Computed values

| compound | symmetry | system | theory | result | observed |
|---|---|---|---|---|---|
| CaMg$_3$Pt$_2$Ga$_2$ | P3m1 | - | r²SCAN | ρ 6.81 g/cc; cohesion energy 3.74 eV atom⁻¹; N(E$_F$) 0.326 per eV per atom | - |
| CuScO | P-3 | - | r²SCAN | ρ 5.29 g/cc; decomposition energy (negative if stable) 132 meV per atom; cohesion energy 5.70 eV atom⁻¹; N(E$_F$) 0.25 per eV per atom | - |
| LuOsPd | P3 | - | r²SCAN | ρ 14.32 g/cc; decomposition energy (negative if stable) 213 meV per atom; cohesion energy 5.98 eV atom⁻¹; N(E$_F$) 0.57 per eV per atom | - |
| MnCo$_6$Al$_5$ | Cmmm | - | r²SCAN | ρ 6.60 g/cc; decomposition energy (negative if stable) 17 meV per atom; cohesion energy 4.58 eV atom⁻¹; N(E$_F$) 0.37 per eV per atom | - |
| NpF$_3$ | P6$_3$/mmc | - | r²SCAN | ρ 9.12 g/cc | NpF3 (hexagonal, P-3c1): density = 9.12 g/cm³ |
| CsHfTa$_{16}$Bi$_2$ | P4mm | - | r²SCAN+rVV10 | ρ 14.87 g/cc; decomposition energy (negative if stable) 65 meV per atom; cohesion energy 7.32 eV atom⁻¹; N(E$_F$) 1.06 per eV per atom | - |
| La$_2$NiPtGe$_4$ | C2/m | 2/2 superlattice | r²SCAN | ρ 8.422 g/cc; ⟨d$_{NN}$⟩ 2.599 Å; a-axis length 17.11 Å; length of lattice vector b 4.380 Å; cell parameter along the c axis 8.648 Å; β angle of the conventional unit cell 90.05 degrees | - |
| Mg6Se5S | C2/m | - | r²SCAN | ρ 3.96 g/cc; decomposition energy (negative if stable) 16 meV per atom; cohesion energy 3.65 eV atom⁻¹ | - |
| Cu2AgAu | P2/m | - | r²SCAN | ρ 12.21 g/cc; ⟨d$_{NN}$⟩ 2.687 Å; a-axis length 4.589 Å; length of lattice vector b 2.810 Å; cell parameter along the c axis 4.875 Å; β angle of the conventional unit cell 110.9 degrees | - |
| zincblende ZnS | - | - | r²SCAN | ρ 4.13 g/cc; decomposition energy (negative if stable) -601 meV per atom; cohesion energy 3.18 eV atom⁻¹ | density = 4.09 g/cm³ (sphalerite), cohesive energy = 3.16 eV per atom (zinc blende) |
| AlO(NO3) | Pbca | - | r²SCAN+rVV10 | ρ 2.57 g/cc; decomposition energy (negative if stable) -1 meV per atom; cohesion energy 4.85 eV atom⁻¹ | - |
| Al$_4$N$_3$P | Pmm2 | - | r²SCAN | ρ 3.030 g/cc; ⟨d$_{NN}$⟩ 1.962 Å; a-axis length 3.266 Å; length of lattice vector b 6.691 Å; cell parameter along the c axis 4.536 Å; average P-site bond length (4 nearest neighbors) 2.265 Å | - |